{"compound": "orthorhombic Pb6CdTeO10", "space_group": "C2221, No. 20", "method": "DFT-r2SCAN", "field gradient Vzz (Cd) [×10²¹ V/m²]": -9.99, "field gradient's asymmetry (Cd)": 0.55, "field gradient Vzz (Te) [×10²¹ V/m²]": -5.06, "field gradient's asymmetry (Te)": 0.01}